Crystal	Space group	Case	Theory	Remark	Result
Pr2Mn3CoGe4	P-4m2	-	DFT (r2SCAN)	4f moments left out	net spin moment 0.45 μB/atom
boron nitride (0001) (P6_3/mmc) with a Ti2GaN(0001) (P6_3/mmc) overlayer	-	-	r2SCAN+rVV10	this method failed a lab check: work of separation	W_sep 0.933 J/m2
BaPd2AsP	I4/mmm	-	hybrid DFT (HSE06)	-	computed energy band gap 0.00 eV
C5 Nb1 Ti5	C2/m	(010) facet, outermost layer C5 Nb1 Ti5, subsurface C5 Nb1 Ti5	DFT (r2SCAN)	-	Δz of surface Nb (positive away from the slab center) -0.12 Å; Δz of surface C (positive away from the slab center) 0.05 Å